Simulation summary

Q: What does MACE-MPA-0 (machine-learned potential) give for Fe2Pd (space group Cmmm)?
A: The cell volume V is 160.0 Å³ and the number of atoms in the cell is 12.

Q: What does r²SCAN give for MgAgP (space group P4/nmm, tetragonal)?
A: The volume of the conventional unit cell is 106.0 Å³ and the number of atoms in the cell is 6.

Task: estimate the PBEsol result for TaWCo6 (space group P4/mmm).
Answer: unit cell volume (8 atoms) 90.85 Å³

Task: estimate the PBEsol result for PbGeSi4 (space group Imm2).
Answer: unit cell volume (12 atoms) 278.1 Å³

Task: estimate the HISS result for Hf2ZrTi3Sn3 (space group Amm2, orthorhombic).
Answer: unit-cell volume (Z = 2) 364.8 Å³

Q: What does r²SCAN give for TiNiGe (space group Pnma, orthorhombic)?
A: The volume of the unit cell (12 atoms) is 164.7 Å³ and the volume per atom is 13.73 Å³.

Q: What does PET-OMat-S (machine-learned potential) give for Ti2CoCuSn2 (space group P3m1, trigonal)?
A: The unit-cell volume (6 atoms) is 102.7 Å³.

Q: What does r²SCAN+D3(BJ) give for HgGaBr4 (space group P-1, triclinic)?
A: The unit cell volume is 375.7 Å³ and the number of atoms in the cell is 12.

Q: What does WC give for CaSrSeTe (space group R3m)?
A: The unit cell volume (hexagonal axes) is 367.2 Å³ and the number of formula units Z is 3.

Task: estimate the MEAM (force field) result for MnFe2 (space group Fmmm).
Answer: unit cell volume 142.7 Å³ and number of formula units Z 4

Task: estimate the PBEsol result for full-Heusler Cu2MnIn.
Answer: conventional cell volume (Z = 4) 225.8 Å³

Q: What does MACE-MPA-0 (machine-learned potential) give for Lu2ScAlO6 (space group C2/m, monoclinic)?
A: The cell volume (20 atoms) is 225.7 Å³.